DFT results

CaB4O7 in Pmn21, Ca vacancy by r2SCAN with HSE06 band edges → unpaired electrons (charge -1) 1, unpaired electrons (charge -2) 0.00
ScFeSb in P6$_3$mc, ferromagnetically ordered by SOGGA → calculated band gap 0.0 eV
BaAgInTe$_3$ in P2$_1$/m by r2SCAN+rVV10 → electron mass (along b) 0.13 m_e, electron mass (along [101]) 0.20 m_e, electron mass (at 9° from [10−1]) 0.44 m_e
Sr$_4$Te$_3$S in P2/c by r2SCAN+rVV10 → elastic constant (C44) 33.4 GPa, elastic constant (C55) 33.8 GPa, elastic constant (C66) 26.1 GPa, elastic constant (C15) -11.0 GPa, elastic constant (C25) 10.6 GPa, elastic constant (C35) 0.0 GPa
Ti(10-10) [P6$_3$/mmc] on top of V$_6$Si$_5$(110) [Ibam], fit 2 by r2SCAN+rVV10 → work of separation 4.81 J/m², shortest distance across 2.48 Å, contact potential -1.00 eV
La$_3$FeO$_6$ in Cmc2$_1$, ferromagnetically ordered by DFT-HSE06 → largest spin moment on one atom 3.706 μB
Bi$_4$MnTe$_7$ in C2/m by r2SCAN+rVV10 → energy above hull 40 meV/atom, cohesive energy 2.88 eV/atom, density 7.36 g/cm³, formation energy with spin-orbit coupling -0.210 eV/atom
HfTiS4 in P2/m by r2SCAN+rVV10 → volume 21 Å³/atom